Computed values

When the (11-20) trigonal InGaAlAs$_3$ surface in P3m1 (8.2 Å thick film) is calculated with hybrid DFT (HSE06), the CBM depth below vacuum is 3.8 eV. When monoclinic C$_5$H$_4$NBr$_3$ in C2/m is calculated with r2SCAN+rVV10, the occupation n_2p per C atom is 2.5, the barycentre of the filled part of the C 2p band referenced to the valence band edge E$_v$ is -5.79 eV, the occupation n_1s per H atom is 0.6, the barycentre of the filled part of the H 1s band referenced to the valence band edge E$_v$ is -6.86 eV, the occupation n_2p per N atom is 3.2 and the barycentre of the filled part of the N 2p band referenced to the valence band edge E$_v$ is -7.09 eV. We ran r2SCAN+rVV10 on triclinic CuIBr$_3$ in P-1 and found that its Bader partial charge averaged over Cu sites is 0.80 e, its Bader partial charge averaged over I sites is 0.25 e and its Bader partial charge averaged over Br sites is -0.35 e. We ran DFT (r2SCAN) on monoclinic Mg$_2$Pd$_3$Al$_9$ in C2/c and found that its Pd 4d partial density of states at the Fermi level per eV per Pd atom is 0.090 and its Al 3p partial density of states at the Fermi level per eV per Al atom is 0.19. We ran DFT (r2SCAN) on Sr4RhNbO8 in Cmmm and found that its C44 is 60.4 GPa, its C55 is 115 GPa and its C66 is 63.6 GPa. We ran r2SCAN+rVV10 on triclinic C$_{10}$H$_{15}$N$_3$OS in P-1 and found that its Bader partial charge averaged over C sites is 0.36 e, its Bader partial charge averaged over H sites is 0.09 e, its Bader partial charge averaged over O sites is -1.26 e, its Bader partial charge averaged over N sites is -1.30 e and its Bader partial charge averaged over S sites is 0.15 e. We ran hybrid DFT (HSE06) on MgErCu2 in Fm-3m (remark: not the ground state) and found that its density of electronic states g(E) within roughly 0.2 eV on either side of the Fermi level is 2.038 states/eV per atom, its spin polarization P close to the Fermi level is -68.95 % and its highest spin magnetic moment among all atomic sites is 2.943 Bohr magnetons. We ran r2SCAN+rVV10 shifted to the HSE06 gap on triclinic C$_{18}$H$_{10}$O$_3$S$_3$ in P-1 and found that its calculated absorption onset energy minus bandgap is 0.10 eV, its energy at which direct absorption first reaches 10 per micrometre is 2.10 eV and its ideal solar cell efficiency η (thickness L = 0.5 μm, direct absorption) is 21.2 %. We ran DFT (r2SCAN) on rhombohedral BiCd$_3$GaO$_6$ in R3m and found that its bismuth electric field gradient (V$_{zz}$) is 15.9 ×10²¹ V/m², its EFG asymmetry (Bi) is 0.00, its Bi NQCC (absolute value) is 162 MHz, its max. NQR freq. (Bi) is 27.0 MHz, its gallium electric field gradient (V$_{zz}$) is -15.2 ×10²¹ V/m² and its EFG asymmetry (Ga) is 0.00. We ran DFT (LDA) on tetragonal CoRu$_8$ in I4/mmm and found that its density of electronic states g(E) within roughly 0.2 eV on either side of the Fermi level is 1.108 states/eV per atom. We ran DFT (r2SCAN) on CaPd3B in Cmcm and found that its Bader partial charge averaged over Ca sites is 1.41 e, its Bader partial charge averaged over Pd sites is -0.46 e and its Bader partial charge averaged over B sites is -0.01 e. When hcp Gd in P6$_3$/mmc is calculated with HSEsol, the Gd spin moment is 7.54 Bohr magnetons. Experiment gives it an ordered moment of 6.44 μB (single crystal, for Gd, local 4f moment by spin density integration, below saturation at unstated measurement temperature, excludes conduction electron polarization, polarized neutron diffraction). When Cu2CdSiSeS3 in Cm (at 300 K) is calculated with DFT (r2SCAN), the 50% thermal conductivity accumulation frequency is 31 cm-1 and the 90% thermal conductivity accumulation frequency is 59 cm-1. When Ta2Cr3Ga in R-3m is calculated with DFT (r2SCAN), the absorptive part ε$_2$ of the interband dielectric function averaged from 800 to 2500 nm is 48. We ran DFT (r2SCAN) on spinel MnSc$_2$Se$_4$ (at T = 300 K) and found that its 50% thermal conductivity accumulation frequency is 38 cm-1 and its 90% thermal conductivity accumulation frequency is 105 cm-1. We ran r2SCAN+rVV10 on triclinic C$_{14}$H$_{17}$BrCl$_2$N$_2$S in P-1 and found that its m* of holes at 11° from the c-axis is 11 m_e and its hole band mass in a direction inclined at 11° to [100] is 14 m_e.